Calculated properties

lithium manganese selenide (LiMnSe2) (space group P-3m1, no. 164) was studied in r2SCAN, where its cell volume V (Z = 1) equals 75.84 Å³.

CdZnS2 (space group P3m1) was studied in PBE+D4, where its cell volume V equals 88.97 Å³ and its number of formula units Z equals 1.

germanium dioxide (GeO2) (space group Ima2, no. 46) was studied in PBEsol, where its cell volume V equals 460.7 Å³ and its number of atoms in the cell equals 24.

Ta2Se3 (space group P21/m) was studied in PBEsol, where its cell volume V (Z = 2) equals 193.6 Å³.

Within r2SCAN, Pd2Cu2Al3 (space group R-3m) is found to have a cell volume V (hexagonal axes, Z = 3) of 284.8 Å³.

Ga2InN3 (space group P-3m1) was studied in CHGNet 0.3.0 (machine-learned potential), where its cell volume V equals 65.07 Å³ and its number of formula units Z equals 1.

Within PET-OMat-S (machine-learned potential), hafnium zirconium nitride (HfZrN2) (space group P-6m2, no. 187) is found to have a cell volume V of 47.74 Å³, a number of formula units Z of 1 and a volume per atom of 11.94 Å³.

Ra2BaTeO6 (space group Fm-3m, no. 225) was studied in HSE06, where its cell volume V (Z = 4) equals 701.2 Å³ and its volume per atom equals 17.53 Å³.

barium cobalt vanadate (BaCo2V2O8) (space group R-3, no. 148) was studied in r2SCAN+U, where its cell volume V (hexagonal axes) equals 501.9 Å³ and its number of atoms in the cell equals 39.

Within r2SCAN, CsLiZnF4 (space group P4/mmm) is found to have a cell volume V of 113.0 Å³ and a number of atoms in the cell of 7.

SnSiGe2 (space group Pmm2) was studied in MACE-MPA-0 (machine-learned potential), where its cell volume V equals 100.7 Å³, its number of formula units Z equals 1 and its volume per atom equals 25.18 Å³.

Within PBEsol, purple plague (AuAl2) is found to have a cell volume V of 216.1 Å³ and a number of atoms in the cell of 12.

sodium vanadium oxide (NaVO2) (space group C2/m, no. 12) was studied in PBEsol, where its cell volume V (Z = 2) equals 80.19 Å³ and its volume per atom equals 10.02 Å³.

Within PBEsol, scandium manganese ruthenium silicide (Sc2MnRu3Si4) (space group C222, no. 21) (remark: doubtful: it relaxed to a cell whose proportions differ from the given one's by over 8%) is found to have a cell volume V (Z = 2) of 304.6 Å³.

Within r2SCAN, Na8VP4 (space group Fd-3m) is found to have a cell volume V (104 atoms) of 2363 Å³ and a volume per atom of 22.72 Å³.

rubidium cadmium bromide (RbCdBr3) (space group Pnma, no. 62) was studied in r2SCAN+rVV10, where its cell volume V equals 614.8 Å³ and its number of atoms in the cell equals 20.

tin silicide (SnSi7) (space group R3, no. 146) was studied in PBEsol, where its cell volume V (hexagonal axes) equals 460.6 Å³ and its number of formula units Z equals 3.

strontium calcium fluoride (SrCaF4) (space group R-3m, no. 166) was studied in vdW-DF3-opt2, where its cell volume V (hexagonal axes) equals 266.2 Å³ and its number of formula units Z equals 3.

Within PET-OMat-S (machine-learned potential), Pd7Cd (space group Fm-3m) is found to have a cell volume V (Z = 4) of 507.0 Å³.

Cd3Se2S (space group Cmc21) was studied in PBEsol, where its cell volume V equals 646.4 Å³, its number of formula units Z equals 4 and its volume per atom equals 26.93 Å³.

strontium lanthanum ruthenium germanide (SrLaRu2Ge2) (space group P4mm, no. 99) was studied in r2SCAN, where its cell volume V equals 136.5 Å³, its number of atoms in the cell equals 6 and its volume per atom equals 22.74 Å³.

Pb2SO4F2 (space group C2/c, no. 15) was studied in r2SCAN, where its cell volume V equals 522.0 Å³ and its number of atoms in the cell equals 36.

Within r2SCAN, LaTcPO (space group P4/nmm, no. 129) is found to have a cell volume V (Z = 2) of 142.2 Å³.

Within PBEsol, cadmium magnesium sulfide (Cd3MgS4) (space group R-3m, no. 166) is found to have a cell volume V (hexagonal axes) of 460.4 Å³, a number of formula units Z of 3 and a volume per atom of 19.18 Å³.